Q: What does r²SCAN on a learned potential's paths give for Zn vacancy (Va_Zn) diffusion in tetragonal Zn2TiO4 (ion charge: 2, path: the easiest that leads in all three directions)?
A: The migration barrier in all three directions is 1.72 eV.